Calculated properties

Within DFT-r2SCAN, Fe8Cd (I4/mmm) is found to have a unit cell volume (18 atoms) of 228.6 Å³.